DFT results

[GGA-PBE] Zn2PtO4 [No. 74]: formation energy = -1.02 eV/atom
[r²SCAN] Ca2ScTaO6 [P21/c]: formation energy = -3.50 eV/atom
[GGA-PBE] Ni3CoMn4Te4 [No. 215]: formation energy = -0.08 eV/atom
[r2SCAN+rVV10] LaZrN2 [Fd-3m]: formation energy = -1.81 eV/atom
[r²SCAN] ScRhSi2 [No. 62]: formation energy = -0.95 eV/atom
[r²SCAN] Rb2TlLu3O6 [No. 12]: formation energy = -2.81 eV/atom
[r²SCAN] Y4B3C4 [No. 2], spin polarization neglected: formation energy = -0.61 eV/atom
[r²SCAN] NaMgSb [No. 216]: formation energy = -0.59 eV/atom
[r²SCAN] CaAcTl2 [No. 225]: formation energy = -0.52 eV/atom
[GGA-PBEsol] K4BeP2 [No. 166]: formation energy = -0.36 eV/atom
[GGA-PBE] Hf2VW3 [R-3m]: formation energy = -0.16 eV/atom
[r²SCAN] V4C3 [Pm-3m]: formation energy = -0.43 eV/atom
[r²SCAN] Fe2NiIrPt [No. 8]: formation energy = -0.14 eV/atom
[r²SCAN] ZrCuSiAs [No. 129]: formation energy = -0.68 eV/atom
[r2SCANh] ordered Mg0.6Cd0.4S [No. 5]: formation energy = -1.34 eV/atom
[r²SCAN] La4Pd5Bi4 [P-43m]: formation energy = -0.98 eV/atom
[PET-OMat-S (machine-learned potential)] NaCl-type BaS: formation energy = -2.09 eV/atom [experimental value: formation enthalpy = -460 kJ/mol (298 K)]
[PBE+D3] BiSbSeTe2 [No. 160] (remark: doubtful: it includes the strain energy of another functional's geometry): formation energy = -0.24 eV/atom
[HSE06+D3] HgIn2Se4 [No. 12]: formation energy = -0.53 eV/atom
[r²SCAN] GaBAsSb [R3m]: formation energy = -0.02 eV/atom
[r2SCAN+rVV10] SrAg2GeSe4 [I222]: formation energy = -0.79 eV/atom
[r²SCAN] ZrVC2 [No. 123]: formation energy = -0.59 eV/atom
[r²SCAN] Li2CrN2 [No. 164]: formation energy = -0.64 eV/atom
[r2SCAN+U] CoFe3Al2O8 [No. 44]: formation energy = -2.22 eV/atom
[GGA-PBEsol] Mn3SnN [No. 166] (remark: doubtful: it includes the strain energy of another functional's geometry): formation energy = -0.34 eV/atom
[r2SCAN+rVV10] Ba2(IO3)(OH)3 [P31m]: formation energy = -1.69 eV/atom
[HSEsol] SrMgZnN2 [No. 62]: formation energy = -0.53 eV/atom
[r2SCAN+rVV10] InGeS3 [No. 148]: formation energy = -0.57 eV/atom
[r²SCAN] TiVW2C4 [No. 164]: formation energy = -0.42 eV/atom
[r²SCAN] Cs2FeAs2 [No. 72]: formation energy = -0.43 eV/atom
[PBEsol+D3(BJ)] In2NSb [R3m] (remark: doubtful: it includes the strain energy of another functional's geometry): formation energy = 0.28 eV/atom
[r²SCAN] CsU2O6Cl [No. 65]: formation energy = -2.99 eV/atom